Within r²SCAN, Tc2OsRh2 (R3m) is found to have a cell volume V (hexagonal axes) of 209.1 Å³ and a number of atoms in the cell of 15.
Within r²SCAN, ordered Y3Sc0.5Ga0.5N4 (P2/m, #10) is found to have a cell volume V (16 atoms) of 218.3 Å³ and a volume per atom of 13.65 Å³.
Ba11Te9F4 (R-3m, #166) was studied in r²SCAN+rVV10, where its cell volume V (hexagonal axes) equals 2704 Å³, its number of formula units Z equals 3 and its volume per atom equals 37.56 Å³.
Sc2InY2N5 (I4mm) was studied in HSE06, where its cell volume V (20 atoms) equals 258.5 Å³.
Ni2BaGe (P6_3/mmc, #194) was studied in GGA-PBEsol, where its cell volume V equals 159.6 Å³ and its number of formula units Z equals 2.
SnNiCu2 (Pmmn, #59) was studied in SevenNet-0 (machine-learned potential), where its cell volume V (Z = 2) equals 109.6 Å³ and its volume per atom equals 13.71 Å³.
Within GGA-PBEsol, MgPb2Se3 (Immm, #71) is found to have a cell volume V of 309.7 Å³, a number of atoms in the cell of 12 and a volume per atom of 25.81 Å³.
Si7C (Pmm2, #25) was studied in SCAN, where its cell volume V equals 137.4 Å³ and its number of formula units Z equals 1.
Within PET-OMAD-S (machine-learned potential), Hf3GeO8 (P-43m, #215) is found to have a cell volume V (Z = 1) of 125.9 Å³.
PtPdCr6N2 (Fm-3m, #225) was studied in GGA-PBEsol, where its cell volume V equals 434.5 Å³, its number of atoms in the cell equals 40 and its volume per atom equals 10.86 Å³.
Within LDA, ZnInYLa (F-43m, #216) is found to have a cell volume V (16 atoms) of 399.6 Å³ and a volume per atom of 24.97 Å³.
Ag2Ca5Sb (I4/mcm, #140) was studied in r²SCAN+rVV10, where its cell volume V equals 937.0 Å³ and its number of formula units Z equals 4.
Within MACE-MPA-0+D3(BJ) (machine-learned potential), ZnScInO4 (R3m, #160) is found to have a cell volume V (hexagonal axes, 21 atoms) of 269.5 Å³.
Within PET-OMat-S (machine-learned potential), SrPdAgSi2 (I-4m2) is found to have a cell volume V of 195.3 Å³ and a number of atoms in the cell of 10.
Within r²SCAN, PtIr3YCa (R3m, #160) is found to have a cell volume V (hexagonal axes, 18 atoms) of 323.3 Å³.
Hg2AgCsSi2Te6 (P-1, #2) was studied in r²SCAN+rVV10, where its cell volume V (Z = 2) equals 821.3 Å³ and its volume per atom equals 34.22 Å³.
Within r²SCAN+D3(BJ)-ATM, ordered Sn0.8Ge0.2Se2 (C2/m, #12) is found to have a cell volume V of 777.6 Å³ and a number of atoms in the cell of 30.
2H-BaNiO3 (P63/mmc) was studied in HSE06, where its cell volume V equals 131.8 Å³, its number of atoms in the cell equals 10 and its volume per atom equals 13.18 Å³.
Within WC, NbMoC2 (P4/mmm) is found to have a cell volume V of 42.40 Å³ and a number of atoms in the cell of 4.
Al2Au7Cu3 (P-1, #2) was studied in r²SCAN, where its cell volume V (12 atoms) equals 193.2 Å³.
Hf4SnSe9Te (Cm) was studied in HSE06+D3, where its cell volume V equals 795.0 Å³, its number of atoms in the cell equals 30 and its volume per atom equals 26.50 Å³.
Within GGA-PBEsol, Zr4FeCu3 (Pmmm) is found to have a cell volume V (8 atoms) of 131.5 Å³.
CuIrScMg (F-43m, #216) was studied in revTPSS, where its cell volume V equals 251.5 Å³ and its number of atoms in the cell equals 16.
Within PET-OMat-S (machine-learned potential), ordered Cd0.75Zn0.25Se (R-3m, #166) is found to have a cell volume V (hexagonal axes, 24 atoms) of 543.5 Å³.
Within GGA-PBE, MnCrO3 (R3) is found to have a cell volume V (hexagonal axes) of 295.5 Å³ and a number of atoms in the cell of 30.
Nb2Hf2CN3 (R-3m, #166) was studied in GGA-PBEsol, where its cell volume V (hexagonal axes) equals 266.9 Å³ and its number of atoms in the cell equals 24.
Within r²SCAN+SOC, AlB3N2As2 (Cmm2, #35) is found to have a cell volume V of 171.2 Å³ and a number of atoms in the cell of 16.
Au2AlBSe4 (I-4) was studied in GGA-PBEsol, where its cell volume V (Z = 2) equals 338.0 Å³ and its volume per atom equals 21.12 Å³.
TiPbSr2O6 (Fm-3m, #225) was studied in SevenNet-l3i5 (machine-learned potential), where its cell volume V (Z = 4) equals 557.6 Å³.
Zn2MgSe2Te (P3m1, #156) was studied in GGA-PBE, where its cell volume V equals 160.1 Å³, its number of formula units Z equals 1 and its volume per atom equals 26.69 Å³.
Within HSE06, C15 Cr2Nb (Fd-3m, #227) is found to have a cell volume V (24 atoms) of 324.2 Å³.
YHfCo11 (Imm2) was studied in PET-OMat-S (machine-learned potential), where its cell volume V equals 331.3 Å³ and its number of atoms in the cell equals 26.